| compound | space group | theory | remark | result |
|---|---|---|---|---|
| AuSn<sub>2</sub>SiAs<sub>3</sub> | R3m | r2SCAN+rVV10 | - | total spin moment 0.00 μB/formula unit |
| alpha-Sr<sub>2</sub>VO<sub>4</sub> | - | MVS | other calculations of this phase find no net moment | magnetic moment 0.98 μB per formula unit |
| lanthanum cobalt oxide (La<sub>4</sub>Co<sub>3</sub>O<sub>9</sub>) | Pnma | r2SCAN+U | - | magnetic moment per formula unit 0.00 μB |
| intermetallic VCo<sub>5</sub> | Cmmm | vdW-DF-cx | doubtful | total magnetic moment 3.68 μB/formula unit |
| ZrOTe | P4/nmm | r2SCAN+rVV10 | - | magnetic moment per formula unit 0.00 μB |
| iron platinum silicide (Fe<sub>3</sub>PtSi<sub>4</sub>) | R3 | LAK | another spin order may be lower | net magnetisation per formula unit 2.15 Bohr magnetons |
| Mn<sub>3</sub>Pt<sub>3</sub>SbP<sub>2</sub> | P-6 | PBEsol | another spin order may be lower | net magnetic moment 11.00 μB/formula unit |
| intermetallic PdFe<sub>5</sub>Pt | Cm | PBEsol | another spin order may be lower | total magnetic moment per formula unit 14.33 μB |
| thallium silver copper fluoride (Tl<sub>2</sub>AgCuF<sub>6</sub>) | Fm-3m | r2SCANh | - | net magnetic moment 0.00 μB/formula unit |
| intermetallic BaZnGa<sub>3</sub> | I4mm | r2SCAN | - | net moment per formula unit 0.00 μB |
| IrCo | Pnma | r2SCAN | - | net magnetic moment 2.08 μB per formula unit |
| Pd5In2Al | Pbam | r2SCAN | - | magnetic moment 0.00 μB per formula unit |